Task: estimate the r2SCAN result for RhZn (space group Pm-3m) (remark: without LO-TO splitting).
Answer: highest phonon wavenumber at q = 0 (without LO–TO splitting) 228 cm-1

Q: What does r2SCAN give for Pd₂HoGe (space group Pnma)?
A: The Re(ε) at 633 nm is 3.6 and the dielectric loss factor ε″ at 633 nm wavelength is 24.